Simulation summary

When Sr₆Nb₇O₂₁ (#148) is calculated with DFT-r2SCAN, the elastic shear modulus is 100 GPa, the tensile modulus is 256 GPa, the Poisson's ratio is 0.28, the density ρ is 5.54 g/cm^3, the bulk modulus −V(∂P/∂V) is 194 GPa and the elastic anisotropy (universal index) is 0.49.
When Mn₂CoRhZn₄ (#123) (superlattice, 1/1 stacking) is calculated with PBEsol+DMFT, the largest screened d-shell local moment in the paramagnetic phase is 3.428 μB and the max. instantaneous d moment is 3.573 μB.
We ran r²SCAN+rVV10 and r²SCAN on HgCd₂Se₂S (#36) and found that its mean optical dielectric constant is 7.28.
We ran r²SCAN + SOC on LaFe₂GeN (#63) and found that its orbital magnetic moment of iron with spins along the b axis is 0.064 μB and its m_L(Fe) with spins along the a direction is 0.042 μB.
When Ca₃Ag₄Sn₄ (#71) is calculated with DFT-r2SCAN, the Fermi-level density of states g(E_F) in the presence of SOC is 0.25 per eV per atom.
We ran r²SCAN with HSE06 band edges on O_{Te} in RuAsTe (#14) (optimal growth conditions for forming the defect) (remark: further charges may be stable) and found that its formation energy for E_F in the middle of the band gap is 2.31 eV.
When HfMnGa (#194) is calculated with DFT-r2SCAN, the number of electrons in occupied 5d states per Hf atom is 3.2, the occupied Hf 5d band center relative to the Fermi level is -2.25 eV, the number of electrons in occupied 3d states per Mn atom is 5.6, the occupied Mn 3d band center relative to the Fermi level is -2.87 eV, the number of electrons in occupied 4s states per Ga atom is 1.2 and the occupied Ga 4s band center relative to the Fermi level is -7.10 eV.
We ran r²SCAN+rVV10 on Ga₂O₃–SiO₂–WO₃–In₂O₃ glass (28 mol% Ga₂O₃, 40 mol% SiO₂, 26.7 mol% WO₃, 5.3 mol% In₂O₃) (remark: a learned potential made the glass; the cells have voids) and found that its minimum thermal conductivity at 300 K (Cahill-Pohl model) is 0.78 W/(m K), its κ_min (Cahill-Pohl, high-T limit) is 0.84 W/(m K), its compressional wave velocity is 4.20 km s⁻¹ and its S-wave velocity is 2.33 km s⁻¹.